Calculated properties

According to r2SCAN with HSE06 band edges, Ge (001) with a FeB4 overlayer (remark: this method failed its lab check) has an n-type barrier height of 0.58 eV and a p-type barrier height of 0.07 eV.

At the r2SCAN with hybrid band edges level, an amorphous Ba0.6Hf0.4O1.4/4H-SiC stack (remark: a learned potential made the glass; this method failed a lab check: barrier for electrons) shows a conduction-band offset ΔE_c (barrier for electrons) of 0.041 eV.

At the r2SCAN+rVV10 with HSE06 band edges level, cubic Pt (111)/orthorhombic BeSiN2 (100) (remark: this method failed a lab check: a barrier's change between two metals on one substrate) shows an n-type barrier height of 4.06 eV and a p-type barrier height of 2.44 eV.

At the r2SCAN with hybrid band edges level, an amorphous Y0.9Hf0.1O1.55/GaN stack (remark: a learned potential made the glass; this method failed a lab check: barrier for electrons) shows a conduction-band offset ΔE_c (barrier for electrons) of 1.409 eV.

According to r2SCAN+rVV10 with HSE06 band edges, the Ti (10-11)/single-layer SnS contact (remark: the sheet didn't stay whole; this method failed a lab check: a barrier's change between two contacts, against spectra) has an n-type barrier height of 0.841 eV and a p-type barrier height of 1.30 eV.

At the r2SCAN+rVV10 with HSE06 band edges level, cubic Ta (110)/cubic Gd2O3 (110) (remark: this method failed a lab check: a barrier's change between two metals on one substrate; 4f levels left out) shows an n-type barrier height of 1.15 eV and a p-type barrier height of 4.24 eV.

According to r2SCAN+rVV10 with HSE06 band edges, Mo (110) deposited on ZrSiO4 (100) (zircon type) has an n-type barrier height of 1.91 eV.

At the r2SCAN with hybrid band edges level, amorphous Nb0.8Y0.2O2.3 on Ga2AsSb (remark: a learned potential made the glass; this method failed its lab check) shows a conduction-band offset ΔE_c (barrier for electrons) of 1.167 eV and a valence-band offset ΔE_v (barrier for holes) of 3.73 eV.

According to r2SCAN+rVV10 with HSE06 band edges, trigonal TiSe2 (0001)/cubic CaTe (100) (remark: this method failed a lab check: a barrier's change between two metals on one substrate) has an n-type barrier height of 2.08 eV and a p-type barrier height of -0.0514 eV.

At the r2SCAN with HSE06 band edges level, ErSi on AlP(110) (remark: this method failed a lab check: a barrier's change between two contacts on one III–V crystal; this method failed a lab check: a barrier's change between two nitrides or other such compounds on Si or Ge; 4f levels left out) shows an n-type barrier height of 0.47 eV and a p-type barrier height of 1.79 eV.

At the r2SCAN with HSE06 band edges level, CdTe (001) with an YAs overlayer (remark: this method failed a lab check: a barrier's change between two contacts on one III–V crystal; this method failed a lab check: a barrier's change between two nitrides or other such compounds on Si or Ge) shows an n-type barrier height of 0.63 eV and a p-type barrier height of 0.61 eV.

At the r2SCAN+rVV10 with HSE06 band edges level, hexagonal Ti2AlC (0001)/tetragonal Ba4Sb2O (001) (remark: this method failed a lab check: a barrier's change between two metals on one substrate) shows an n-type barrier height of -0.15 eV and a p-type barrier height of 1.11 eV.

At the r2SCAN+rVV10 with HSE06 band edges level, cubic Cu (110)/orthorhombic PbO (100) (remark: this method failed a lab check: a barrier's change between two metals on one substrate) shows an n-type barrier height of 0.80 eV and a p-type barrier height of 2.10 eV.

At the r2SCAN+rVV10 with HSE06 band edges level, cubic Al (100)/cubic CoCr2O4 (110) (remark: this method failed a lab check: a barrier's change between two metals on one substrate) shows an n-type barrier height of 1.56 eV and a p-type barrier height of 2.30 eV.

At the r2SCAN+rVV10 with HSE06 band edges level, the Au (110)/single-layer InSe contact (remark: this method failed a lab check: a barrier's change between two contacts, against spectra) shows an n-type barrier height of 0.304 eV and a p-type barrier height of 2.11 eV.

At the r2SCAN+rVV10 with HSE06 band edges level, the Sb (0001)/single-layer PdS2 contact (remark: this method failed a lab check: a barrier's change between two contacts, against spectra) shows an n-type barrier height of 0.473 eV and a p-type barrier height of 1.764 eV.

According to r2SCAN with hybrid band edges, an amorphous Ga0.8Ba0.2O1.4/InAs stack (remark: a learned potential made the glass; this method failed its lab check) has a conduction-band offset ΔE_c (barrier for electrons) of 1.84 eV and a valence-band offset ΔE_v (barrier for holes) of 3.207 eV.

At the r2SCAN+rVV10 with HSE06 band edges level, cubic Rh (111)/trigonal CaZn2P2 (0001) (remark: this method failed a lab check: a barrier's change between two metals on one substrate) shows an n-type barrier height of 0.60 eV and a p-type barrier height of 0.90 eV.

At the r2SCAN+rVV10 with HSE06 band edges level, P63/mmc Ru(0001) on P63/mmc GaS(0001) (remark: this method failed a lab check: a barrier's change between two metals on one substrate) shows an n-type barrier height of 0.68 eV and a p-type barrier height of 1.59 eV.

At the r2SCAN with HSE06 band edges level, AlGaN2 (000-1) with an YIn3 overlayer (remark: this method failed its lab check) shows an n-type barrier height of 0.80 eV and a p-type barrier height of 3.38 eV.

According to r2SCAN+rVV10 with HSE06 band edges, P6/mmm NbAu2(10-10) on Fm-3m CaTe(100) (remark: this method failed a lab check: a barrier's change between two metals on one substrate) has an n-type barrier height of 0.30 eV and a p-type barrier height of 1.72 eV.

At the r2SCAN+rVV10 with HSE06 band edges level, the RuAl (110)/single-layer phosphorene contact (remark: the sheet didn't stay whole; this method failed a lab check: a barrier's change between two contacts, against spectra) shows an n-type barrier height of 0.393 eV and a p-type barrier height of 1.12 eV.

According to r2SCAN+rVV10 with HSE06 band edges, I4/mcm Ta5Si3(110) on R-3c AlF3(01-12) (remark: this method failed a lab check: a barrier's change between two metals on one substrate) has an n-type barrier height of 2.53 eV and a p-type barrier height of 8.22 eV.

At the r2SCAN+rVV10 with HSE06 band edges level, Pnma ZrPtGe(100) on I-42m Ag2ZnSnS4(110), fit 2 (remark: this method failed a lab check: a barrier's change between two metals on one substrate) shows an n-type barrier height of -0.00609 eV and a p-type barrier height of 1.33 eV.

According to r2SCAN, B_Ge or B_Si substitutional defect at the NiSi0.5Ge0.5(10-1)/Si0.5Ge0.5(111) interface (1.88 × 10¹⁴ atoms per square centimeter) (remark: the Fermi level reaches a band edge; an idealized interface; this method failed its lab check) has a Schottky barrier height for electrons of 0.66 eV and a hole Schottky barrier height of -0.06 eV.

According to r2SCAN with HSE06 band edges, ZnS (110) with a C49-TiSi2 overlayer (remark: this method failed a lab check: a barrier's change between two contacts on one III–V crystal; this method failed a lab check: a barrier's change between two nitrides or other such compounds on Si or Ge) has an n-type barrier height of 1.29 eV and a p-type barrier height of 2.07 eV.

According to r2SCAN+rVV10 with HSE06 band edges, Pm-3m FeNi3(110) on F-43m BeSe(110) (remark: this method failed a lab check: a barrier's change between two metals on one substrate) has an n-type barrier height of 1.81 eV and a p-type barrier height of 1.53 eV.

At the r2SCAN+rVV10 with HSE06 band edges level, the Au (110)/single-layer SnS contact (remark: this method failed a lab check: a barrier's change between two contacts, against spectra) shows an n-type barrier height of 0.936 eV and a p-type barrier height of 1.202 eV.

At the r2SCAN with hybrid band edges level, amorphous Ge0.9Sc0.1O1.42N0.35 on 4H-SiC (remark: a learned potential made the glass; this method failed a lab check: barrier for electrons) shows a conduction-band offset ΔE_c (barrier for electrons) of -0.193 eV.

According to r2SCAN with HSE06 band edges, InAlP2 (001) with a Zr2Cu overlayer (remark: this method failed its lab check) has an n-type barrier height of 1.21 eV and a p-type barrier height of 1.02 eV.

According to r2SCAN+rVV10 with HSE06 band edges, orthorhombic Cr3C (010)/rhombohedral SrCN2 (11-20) (remark: this method failed a lab check: a barrier's change between two metals on one substrate) has an n-type barrier height of 1.35 eV and a p-type barrier height of 3.06 eV.

According to r2SCAN+rVV10 with HSE06 band edges, cubic NiMnSb (110)/cubic TiCoSb (110) (remark: this method failed a lab check: a barrier's change between two metals on one substrate) has an n-type barrier height of 0.65 eV and a p-type barrier height of 0.75 eV.